We ran r2SCAN+rVV10 on Ag2BaLi2 [I4/mmm, No. 139] and found that its unit cell volume (Z = 2) is 247.0 Å³.
When VHfO4 [Pc, No. 7] is calculated with PBEsol, the unit cell volume is 124.5 Å³ and the number of atoms in the cell is 12.
When BiVTe [Pmn2_1, No. 31] is calculated with BEEF-vdW (remark: not the ground state), the unit cell volume is 159.1 Å³, the number of atoms in the cell is 6 and the volume per atom is 26.51 Å³.
We ran HSE06 on CuNi2Co [R-3m, No. 166] and found that its unit-cell volume (hexagonal axes) is 134.8 Å³ and its number of atoms in the cell is 12.
When Ag2BaS2 [P-3m1, No. 164] is calculated with PET-OMat-S+D3(BJ) (machine-learned potential), the unit cell volume (Z = 1) is 117.1 Å³.
When Mg8Au2Al [Imm2] is calculated with r²SCAN, the unit cell volume (Z = 2) is 434.9 Å³ and the volume per atom is 19.77 Å³.
We ran HSE06 on SnZnAgCuS4 [I-4, No. 82] and found that its unit-cell volume (Z = 2) is 346.4 Å³.
When Sc2N [R-3m, No. 166] is calculated with r²SCAN, the volume of the conventional unit cell (hexagonal axes) is 143.6 Å³ and the number of formula units Z is 3.
When Au4Pt2Ba9 [P-3c1, No. 165] is calculated with r²SCAN, the unit cell volume is 1272 Å³ and the number of atoms in the cell is 30.
When Ag2Mg3Li3 [Amm2, No. 38] is calculated with PET-OMat-S (machine-learned potential), the volume of the unit cell (16 atoms) is 297.8 Å³ and the volume per atom is 18.61 Å³.
We ran r²SCAN on AuMgTm [P-62m, No. 189] and found that its volume of the unit cell is 195.9 Å³, its number of formula units Z is 3 and its volume per atom is 21.77 Å³.
When Ta2W3VC6 [Cm] is calculated with PBEsol, the unit cell volume (Z = 2) is 250.6 Å³.
We ran r2SCAN+D4 on C2H5F6N2Sb [P2_1/c, No. 14] and found that its unit cell volume (64 atoms) is 695.0 Å³.
We ran r²SCAN on Ta3Si5C8 [P3m1, No. 156] and found that its cell volume V (16 atoms) is 189.0 Å³.
When aluminum orthoniobate [P-4m2, No. 115] is calculated with PBE, the cell volume V is 60.44 Å³ and the number of formula units Z is 1.
We ran LDA on V2NiS4 [C2/m, No. 12] and found that its volume of the unit cell (Z = 2) is 193.8 Å³.
When AlIn3P3As [Pmm2, No. 25] is calculated with r2SCAN+D3(BJ)-ATM, the volume of the unit cell (8 atoms) is 197.6 Å³.
When ScSr2O4 [I4/mmm, No. 139] is calculated with LDA, the volume of the unit cell (Z = 2) is 200.0 Å³.
We ran LDA on CdGeS2 [I4/mcm, No. 140] and found that its unit cell volume is 374.3 Å³ and its number of formula units Z is 4.
We ran r²SCAN on Ni3Hf [R-3m, No. 166] and found that its cell volume (hexagonal axes) is 452.9 Å³ and its number of atoms in the cell is 36.
We ran r²SCAN on Li2Si [R-3m, No. 166] and found that its volume of the unit cell (hexagonal axes) is 301.9 Å³, its number of atoms in the cell is 18 and its volume per atom is 16.77 Å³.
When SnY4La2SiC2 [I4/mmm, No. 139] is calculated with PET-MAD-S 1.6 (machine-learned potential), the cell volume is 487.4 Å³, the number of formula units Z is 2 and the volume per atom is 24.37 Å³.
When Co2Nb2BaAs4 [P2_1/m, No. 11] is calculated with r²SCAN, the volume of the unit cell is 359.5 Å³ and the number of formula units Z is 2.
When Ag2LaSi2 [I4/mmm, No. 139] is calculated with r²SCAN, the volume of the unit cell is 197.5 Å³, the number of atoms in the cell is 10 and the volume per atom is 19.75 Å³.
We ran HSE06 on Al4CuRh2 [I4/mmm, No. 139] and found that its unit cell volume is 200.8 Å³ and its number of atoms in the cell is 14.
We ran r2SCAN+rVV10 on Cr11Si5 [Pm-3m, No. 221] (remark: doubtful) and found that its conventional cell volume is 189.2 Å³ and its number of formula units Z is 1.
When C12H4F6 [C2/c, No. 15] is calculated with r2SCAN+rVV10, the conventional cell volume is 893.2 Å³ and the number of formula units Z is 4.
We ran MACE-MPA-0 (machine-learned potential) on Al2MgN2 [R-3m, No. 166] and found that its cell volume V (hexagonal axes, 15 atoms) is 168.6 Å³.
We ran revTPSS on KTiSn2O6 [Amm2] and found that its volume of the unit cell (Z = 2) is 397.6 Å³.
When sodium tetrahydridogallate [F-43m, No. 216] is calculated with MACE-MPA-0 (machine-learned potential), the unit cell volume (Z = 4) is 348.9 Å³.
When LuLaS3 [Cmcm, No. 63] is calculated with PBEsol, the volume of the conventional unit cell is 454.8 Å³ and the number of formula units Z is 4.
When In3PAs2 [P3m1, No. 156] is calculated with MS2, the volume of the unit cell is 163.7 Å³ and the number of formula units Z is 1.